Simulation summary

* monoclinic Y6Si2TeSe3 (C2/m, #12): r²SCAN+rVV10 absorption of a small sphere in water (400 to 700 nm) 17 μm²/μm³, absorption of a small sphere in water (700 to 1350 nm) 11 μm²/μm³
* Ni2Ge (Pnma): r²SCAN absorption of a small sphere in water (400 to 700 nm) 19 μm²/μm³, absorption of a small sphere in water (700 to 1350 nm) 5.6 μm²/μm³
* monoclinic Au5Zn2Al2 (C2/m, #12): r²SCAN absorption of a small sphere in water (400 to 700 nm) 12 μm²/μm³, absorption of a small sphere in water (700 to 1350 nm) 2.4 μm²/μm³
* BaIrIn (C2/m): r²SCAN absorption of a small sphere in water (400 to 700 nm) 18 μm²/μm³, absorption of a small sphere in water (700 to 1350 nm) 7.1 μm²/μm³
* monoclinic La3Ga4Si2 (C2/m, #12): r²SCAN absorption of a small sphere in water (400 to 700 nm) 15 μm²/μm³, absorption of a small sphere in water (700 to 1350 nm) 4.1 μm²/μm³
* monoclinic Y5SnS5 (C2/m, #12): r²SCAN+rVV10 absorption of a small sphere in water (400 to 700 nm) 13 μm²/μm³, absorption of a small sphere in water (700 to 1350 nm) 8.7 μm²/μm³
* tetragonal TaRhAu2 (I-4m2, #119): r²SCAN absorption of a small sphere in water (400 to 700 nm) 8.6 μm²/μm³, absorption of a small sphere in water (700 to 1350 nm) 4.0 μm²/μm³
* Cu5Ga (R32): r²SCAN absorption of a small sphere in water (400 to 700 nm) 23 μm²/μm³, absorption of a small sphere in water (700 to 1350 nm) 2.2 μm²/μm³
* Mg3Pd4In4 (Immm): r²SCAN absorption of a small sphere in water (400 to 700 nm) 19 μm²/μm³, absorption of a small sphere in water (700 to 1350 nm) 3.0 μm²/μm³
* tetragonal RhGa4Al (I4/mcm, #140): r²SCAN absorption of a small sphere in water (400 to 700 nm) 9.2 μm²/μm³, absorption of a small sphere in water (700 to 1350 nm) 4.9 μm²/μm³
* orthorhombic CaPt5Ge2 (Immm, #71): r²SCAN absorption of a small sphere in water (400 to 700 nm) 17 μm²/μm³, absorption of a small sphere in water (700 to 1350 nm) 5.0 μm²/μm³
* tetragonal Ba2Pt4AuSn3 (P-4m2, #115): r²SCAN absorption of a small sphere in water (400 to 700 nm) 25 μm²/μm³, absorption of a small sphere in water (700 to 1350 nm) 6.8 μm²/μm³
* Y2Ni3Ru (R-3m): r²SCAN absorption of a small sphere in water (400 to 700 nm) 14 μm²/μm³, absorption of a small sphere in water (700 to 1350 nm) 4.0 μm²/μm³
* trigonal Ag2GaAl2 (P-3m1, #164): r²SCAN absorption of a small sphere in water (400 to 700 nm) 5.1 μm²/μm³, absorption of a small sphere in water (700 to 1350 nm) 1.2 μm²/μm³
* cubic InRh4S8 (F-43m, #216): r²SCAN absorption of a small sphere in water (400 to 700 nm) 10 μm²/μm³, absorption of a small sphere in water (700 to 1350 nm) 2.4 μm²/μm³
* hexagonal PaSiB (P-6m2, #187): r²SCAN absorption of a small sphere in water (400 to 700 nm) 13 μm²/μm³, absorption of a small sphere in water (700 to 1350 nm) 4.9 μm²/μm³